[PBE] cubic Laves phase EuIr₂: unit cell volume = 448.3 Å³, number of formula units Z = 8
[PET-OMat-S (machine-learned potential)] TaTiCoIn [No. 99]: unit cell volume (4 atoms) = 66.23 Å³, volume per atom = 16.56 Å³
[r2SCAN] ReB2 [P63/mmc]: cell volume V (Z = 4) = 106.6 Å³
[r2SCAN] CuReO₄ [No. 9]: cell volume (Z = 4) = 406.3 Å³
[optB88-vdW] Ta₂FeSi₂ [No. 127]: volume of the conventional unit cell (Z = 2) = 143.9 Å³, volume per atom = 14.39 Å³
[PET-OMAD-S (machine-learned potential)] Cd₃BiBr₂Cl [No. 6]: unit-cell volume = 261.8 Å³, number of atoms in the cell = 7
[r2SCAN] VSi [No. 198]: unit cell volume = 104.6 Å³, number of formula units Z = 4
[LDA] In₅AlAs₃Sb₃ [No. 156]: volume of the unit cell = 356.8 Å³, number of formula units Z = 1
[r2SCAN] ScMgSn [Pnma]: cell volume V = 274.4 Å³, number of formula units Z = 4
[SevenNet-0 (machine-learned potential)] Fe₆PtNi [No. 123] (remark: doubtful: it relaxed to a cell whose proportions differ from the given one's by over 8%): volume of the unit cell = 98.28 Å³, number of atoms in the cell = 8
[PET-OMAD-S (machine-learned potential)] CdHg2Zn2S5 [R3m]: unit cell volume (hexagonal axes, 30 atoms) = 679.6 Å³
[r2SCAN+rVV10] BaLa₂PdPt₂ [No. 11]: cell volume V = 316.2 Å³, number of formula units Z = 2, volume per atom = 26.35 Å³
[r2SCAN+rVV10] TlOsH2Br8 [C2/m]: unit cell volume = 668.9 Å³, number of atoms in the cell = 24
[HSE06] SrCd₂F₆ [No. 162]: cell volume (Z = 1) = 151.6 Å³, volume per atom = 16.85 Å³
[PBEsol] half-Heusler TiPtGe [F-43m]: unit-cell volume (12 atoms) = 207.4 Å³
[r2SCAN] Co₃CdN [No. 221]: unit cell volume (Z = 1) = 55.80 Å³, volume per atom = 11.16 Å³
[r2SCAN] Ti₉C₇Bi₂ [No. 164]: unit-cell volume = 226.8 Å³, number of atoms in the cell = 18
[PBE] LiNbO3-type LiOsO₃ [No. 161]: unit-cell volume (hexagonal axes, 30 atoms) = 298.4 Å³, volume per atom = 9.948 Å³
[MACE-MPA-0 (machine-learned potential)] NaCoO₂ [No. 12] (remark: doubtful: it relaxed to a cell whose proportions differ from the given one's by over 8%): unit-cell volume (8 atoms) = 80.14 Å³
[r2SCAN+rVV10] AgSbTe₂ [No. 122]: unit cell volume (16 atoms) = 582.4 Å³
[r2SCAN+U] CuFeO2 [I213]: cell volume (48 atoms) = 803.5 Å³
[PBEsol] Ta₄MoC₄ [No. 87]: unit cell volume = 210.7 Å³, number of formula units Z = 2
[PBEsol] GaAl₃As₄ [No. 8]: unit cell volume = 365.9 Å³, number of formula units Z = 2
[PBE] LaB₁₂ [No. 225]: volume of the conventional unit cell = 442.6 Å³, number of atoms in the cell = 52